Calculations on Ra3AsI3 (C2, #5) with r²SCAN+rVV10 yield a net magnetic moment μ of 0.00 μ_B/atom.
Calculations on CuLaTe2 (P3m1, #156) with r²SCAN+rVV10 yield a net magnetic moment μ of 0.00 μ_B/atom.